- PtNi3Ti4Ge4 (P-43m): GGA-PBEsol cell volume V (Z = 1) 183.5 Å³, volume per atom 15.29 Å³
- In4As3N (Pm-3m): PET-OMAD-S (machine-learned potential) cell volume V 163.8 Å³, number of atoms in the cell 8
- FeNb4Ta (C2/m): HSE cell volume V (Z = 2) 206.3 Å³
- stannite-type copper zinc germanium selenide: HSE cell volume V 353.8 Å³, number of formula units Z 2
- ZnCdMg4N4 (P4/mmm): r²SCAN cell volume V (10 atoms) 165.8 Å³
- t-sodium thiophosphate: revPBE cell volume V (16 atoms) 373.6 Å³, volume per atom 23.35 Å³
- Lu4AgLi3Te8 (P-3m1): optPBE-vdW cell volume V 451.9 Å³, number of atoms in the cell 16
- La2Pd3PtGe4 (P-4m2): r²SCAN cell volume V 194.7 Å³, number of formula units Z 1